tetradymite (Bi2Te2S) (R-3m)
functional: r2SCAN+D3(BJ)
conventional cell volume (hexagonal axes, Z = 3): 476.8 Å³

Sr3CuZr4As8O32 (#1)
functional: GGA-PBEsol
conventional cell volume: 708.0 Å³
number of formula units Z: 1
volume per atom: 14.75 Å³